Computed values

r2SCAN meta-GGA gives the titanium iron carbide Ti3FeC (space group Cmcm) a Ti 3d partial density of states at the Fermi level per eV per Ti atom of 0.70, a Fe 3d partial density of states at the Fermi level per eV per Fe atom of 0.56 and a C 2p partial density of states at the Fermi level per eV per C atom of 0.061.
r2SCAN meta-GGA gives YCu2Ga3 intermetallic (space group C2/m) an Y 4d partial density of states at the Fermi level per eV per Y atom of 0.55, a Cu 3d partial density of states at the Fermi level per eV per Cu atom of 0.082, a Ga 4s partial density of states at the Fermi level per eV per Ga atom of 0.030 and a Ga 4p partial density of states at the Fermi level per eV per Ga atom of 0.22.
r2SCAN meta-GGA gives PtHg4 (space group Im-3m) a Pt 5d partial density of states at the Fermi level per eV per Pt atom of 0.090 and a Hg 5d partial density of states at the Fermi level per eV per Hg atom of 0.003.
r2SCAN meta-GGA gives LaPtZn4 intermetallic (space group Pmma) a La 5d partial density of states at the Fermi level per eV per La atom of 1.18, a La 4f partial density of states at the Fermi level per eV per La atom of 0.15, a Pt 5d partial density of states at the Fermi level per eV per Pt atom of 0.19 and a Zn 3d partial density of states at the Fermi level per eV per Zn atom of 0.009.
r2SCAN meta-GGA predicts that Ba3AlSn3 intermetallic (space group C2/m) has a Ba 5d partial density of states at the Fermi level per eV per Ba atom of 0.33, an Al 3p partial density of states at the Fermi level per eV per Al atom of 0.16, a Sn 5s partial density of states at the Fermi level per eV per Sn atom of 0.020 and a Sn 5p partial density of states at the Fermi level per eV per Sn atom of 0.19.
r2SCAN meta-GGA gives ordered TiSb0.5P0.5 (space group P6_3/mmc) a Ti 3d partial density of states at the Fermi level per eV per Ti atom of 0.62, a Sb 5s partial density of states at the Fermi level per eV per Sb atom of 0.008, a Sb 5p partial density of states at the Fermi level per eV per Sb atom of 0.051 and a P 3p partial density of states at the Fermi level per eV per P atom of 0.024.
r2SCAN meta-GGA predicts that Zn2Ga4Al (space group R-3m) has a Zn 3d partial density of states at the Fermi level per eV per Zn atom of 0.008, a Ga 4s partial density of states at the Fermi level per eV per Ga atom of 0.11, a Ga 4p partial density of states at the Fermi level per eV per Ga atom of 0.31 and an Al 3p partial density of states at the Fermi level per eV per Al atom of 0.22.
r2SCAN meta-GGA predicts that BaCaZn10 (space group Pmmm) has a Ba 5d partial density of states at the Fermi level per eV per Ba atom of 0.85, a Ca 3d partial density of states at the Fermi level per eV per Ca atom of 0.51 and a Zn 3d partial density of states at the Fermi level per eV per Zn atom of 0.006.
r2SCAN meta-GGA predicts that the strontium palladium antimonide SrPd6Sb4 (space group P-6m2) has a Sr 4d partial density of states at the Fermi level per eV per Sr atom of 0.30, a Pd 4d partial density of states at the Fermi level per eV per Pd atom of 0.27, a Sb 5s partial density of states at the Fermi level per eV per Sb atom of 0.060 and a Sb 5p partial density of states at the Fermi level per eV per Sb atom of 0.45.
r2SCAN meta-GGA gives the strontium copper silver phosphide Sr2Cu3AgP4 (space group P-4m2) a Sr 4d partial density of states at the Fermi level per eV per Sr atom of 0.16, a Cu 3d partial density of states at the Fermi level per eV per Cu atom of 0.25, an Ag 4d partial density of states at the Fermi level per eV per Ag atom of 0.17 and a P 3p partial density of states at the Fermi level per eV per P atom of 0.58.
r2SCAN meta-GGA predicts that TaNi4Zn3 intermetallic (space group P4/mmm) has a Ta 5d partial density of states at the Fermi level per eV per Ta atom of 0.90, a Ni 3d partial density of states at the Fermi level per eV per Ni atom of 0.52 and a Zn 3d partial density of states at the Fermi level per eV per Zn atom of 0.009.
r2SCAN meta-GGA predicts that RuGe (space group Pm-3m) has a Ru 4d partial density of states at the Fermi level per eV per Ru atom of 0.20, a Ge 4s partial density of states at the Fermi level per eV per Ge atom of 0.055 and a Ge 4p partial density of states at the Fermi level per eV per Ge atom of 0.077.
r2SCAN meta-GGA gives Au12Zn5Al2 (space group C2/m) an Au 5d partial density of states at the Fermi level per eV per Au atom of 0.067, a Zn 3d partial density of states at the Fermi level per eV per Zn atom of 0.005 and an Al 3p partial density of states at the Fermi level per eV per Al atom of 0.31.
r2SCAN meta-GGA gives Ir5Sn7 intermetallic (space group I4mm) an Ir 5d partial density of states at the Fermi level per eV per Ir atom of 0.37, a Sn 5s partial density of states at the Fermi level per eV per Sn atom of 0.073 and a Sn 5p partial density of states at the Fermi level per eV per Sn atom of 0.21.
r2SCAN meta-GGA gives Sc4Ir2Pt intermetallic (space group R-3m) a Sc 3d partial density of states at the Fermi level per eV per Sc atom of 0.49, an Ir 5d partial density of states at the Fermi level per eV per Ir atom of 0.13 and a Pt 5d partial density of states at the Fermi level per eV per Pt atom of 0.052.
r2SCAN meta-GGA gives Sc3Mg2Pd2 intermetallic (space group C2/m) a Sc 3d partial density of states at the Fermi level per eV per Sc atom of 1.07 and a Pd 4d partial density of states at the Fermi level per eV per Pd atom of 0.12.